Calculated properties

At the PBEsol level, cubic ZrPd2Ga in Fm-3m, #225 shows a unit-cell volume of 258.4 Å³ and a number of atoms in the cell of 16.

According to r²SCAN, tetragonal YTi4Rh5 in P4/mmm, #123 has a unit-cell volume (Z = 1) of 158.0 Å³ and a volume per atom of 15.80 Å³.

According to rev-vdW-DF2, monoclinic Ga6Te2Se3S in Cm, #8 has a unit-cell volume (Z = 2) of 628.6 Å³.

At the PBE0 level, orthorhombic YAgSe2 in Pmm2, #25 shows a unit-cell volume (Z = 1) of 94.78 Å³.

At the PBEsol level, hexagonal La2CdCuSi2 in P-6m2, #187 shows a unit-cell volume (Z = 1) of 134.6 Å³.

At the PBEsol level, cubic Mn3NCl3 in Pm-3m, #221 shows a unit-cell volume of 112.2 Å³ and a number of atoms in the cell of 7.

According to PET-OMat-S (machine-learned potential), Cd2Hg2SeTe3 in Amm2 has a unit-cell volume of 561.2 Å³, a number of formula units Z of 2 and a volume per atom of 35.07 Å³.

According to r²SCAN, rhombohedral CuZnScF6 in R3, #146 has a unit-cell volume (hexagonal axes, Z = 3) of 346.7 Å³ and a volume per atom of 12.84 Å³.

According to PBE0, rock salt RbH in Fm-3m, #225 has a unit-cell volume (8 atoms) of 217.8 Å³ and a volume per atom of 27.23 Å³.

According to PBEsol, monoclinic AgSn2Bi3 in Cc, #9 has a unit-cell volume (24 atoms) of 876.4 Å³.

At the r2SCAN+rVV10 level, rhombohedral Cs2Ba4Zn5Sn29 in R3, #146 shows a unit-cell volume (hexagonal axes, Z = 3) of 3868 Å³.

According to LDA, Sr3GeO5 in P-43m has a unit-cell volume (9 atoms) of 142.3 Å³ and a volume per atom of 15.82 Å³.

At the MACE-MPA-0 (machine-learned potential) level, TiVMoCo in F-43m shows a unit-cell volume of 220.0 Å³ and a number of formula units Z of 4.

According to PET-MAD-S 1.6 (machine-learned potential), tetragonal NbVS5 in P4/nmm, #129 has a unit-cell volume (14 atoms) of 357.8 Å³ and a volume per atom of 25.56 Å³.

According to rigid-ion Morse (force field), tetragonal ordered Zr0.5Ti0.5O2 in I41/a, #88 has a unit-cell volume of 263.0 Å³ and a number of atoms in the cell of 24.

According to PET-OMat-S (machine-learned potential), NbNiSi in P63mc has a unit-cell volume (6 atoms) of 83.93 Å³.